DFT results

compound & space group & theory & remark & result \\
\hline
SrBi$_{2}$ & P2$_{1}$/m, #11 & r2SCAN+rVV10 & - & energy above the hull (EAH) 0.0 meV per atom; crystal binding energy relative to isolated atoms 3.07 eV atom⁻¹; DOS at the Fermi level 0.23 per eV per atom; bare electronic specific heat coefficient γ 1.62 mJ/(mol K²); ρ 8.28 g/cc; ΔE$_{f}$ with SOC -0.723 eV atom⁻¹ \\
CO2 & P42/mnm & r2SCAN+rVV10, harmonic, at constant volume & relaxed again to a volume 8% smaller than its try's & C$_{V}$(298 K) from r2SCAN harmonic phonons 48.9 J/(mol K) \\